DFT results

Q: What does PET-OMAD-S (machine-learned potential) give for VGe in P213?
A: The cell volume V (Z = 4) is 111.5 Å³.

Task: estimate the DFT (r2SCAN) result for KS in Immm, No. 71.
Answer: cell volume (8 atoms) 261.6 Å³